{"formula": "kappa-alumina", "case": "p-type transport", "xc": "r2SCAN + SOC", "remark": "The holes are so heavy that they may hop rather than move in bands, which the calculation assumes", "300 K Seebeck coefficient when doped to 1e+18 carriers per cubic centimeter [μV/K]": 793, "300 K Seebeck coefficient when doped to 1e+19 carriers per cubic centimeter [μV/K]": 594, "300 K Seebeck coefficient when doped to 1e+20 carriers per cubic centimeter [μV/K]": 397, "300 K Seebeck coefficient when doped to 1e+21 carriers per cubic centimeter [μV/K]": 203}
{"formula": "Ir9CoMn2", "sg": "P4/mmm", "xc": "DFT (r2SCAN)", "Mn 3d orbital occupancy per atom": 5.6, "occupied Mn 3d band center relative to the Fermi level [eV]": -2.95, "Co 3d orbital occupancy per atom": 7.6, "occupied Co 3d band center relative to the Fermi level [eV]": -2.67, "Ir 5d orbital occupancy per atom": 7.9, "occupied Ir 5d band center relative to the Fermi level [eV]": -3.59}
{"formula": "Ga3NiCo2Hf3", "sg": "P-62m", "xc": "DFT (r2SCAN)", "maximum integrated spin magnetization within an atomic sphere [μ_B]": 0.89, "average spin splitting in the highest 1 eV of occupied states [eV]": 0.010, "average spin splitting in the lowest 1 eV of unoccupied states [eV]": 0.007, "highest degree of spin polarisation of an electric current [%]": 0.0, "altermagnetic stabilisation energy, min E_other − min E_AM [meV per magnetic atom]": 6.2}
{"formula": "MnMgSe2", "sg": "R3m", "xc": "r2SCAN+rVV10", "phonon free energy at 50 K [meV per atom]": 31, "phonon free energy at 100 K [meV per atom]": 26, "phonon free energy at 298 K [meV per atom]": -26, "phonon free energy at 600 K [meV per atom]": -165, "phonon free energy at 1000 K [meV per atom]": -409}
{"formula": "InCd2NaS4", "sg": "I-42m", "case": "with the lattice vectors of AgCd2InS4", "xc": "PET-MAD-S 1.6+D3(BJ) (machine-learned potential)", "bulk modulus B [GPa]": 61}
{"formula": "NiMnTi2N4", "sg": "P2/c", "xc": "DFT (r2SCAN)", "formation energy from the elements [eV atom⁻¹]": -1.01}
{"formula": "In2Ca3As4", "sg": "Pnnm", "case": "C substituting for As, 4g site at (0.26, 0.57, 0), under growth conditions most favorable to the defect", "xc": "r2SCAN+rVV10 with HSE06 band edges", "defect formation energy at mid-gap [eV]": 2.76}
{"formula": "Al2STe2", "sg": "Imm2", "xc": "hybrid DFT (HSE06)", "calculated VBM–CBM gap [eV]": 3.29}
{"formula": "RhNi2V2", "sg": "C2/m", "xc": "DFT (r2SCAN)", "product of resistivity and electron mean free path along the least favourable axis [×10⁻¹⁶ Ω m²]": 23.6}
{"formula": "Nb5Te4(310) slab", "sg": "I4/m", "case": "Te-terminated, with Nb, Te and Nb beneath", "xc": "DFT (r2SCAN)", "electron work function [eV]": 3.99}
{"formula": "Ca3SbBO3", "sg": "P63/mmc", "xc": "DFT (r2SCAN)", "formation energy from the elements [eV atom⁻¹]": -2.60}
{"formula": "Sn4RhNiBa2", "sg": "Amm2", "xc": "DFT (r2SCAN)", "imaginary part of the interband dielectric function at 3 eV": 12, "imaginary part of the interband dielectric function at 5 eV": 8.9}